HSE06 gives L12 TiAl3 (space group Pm-3m) (remark: doubtful: it includes the strain energy of another functional's geometry) an energy relative to the I4/mmm structure of 29.77 meV/atom.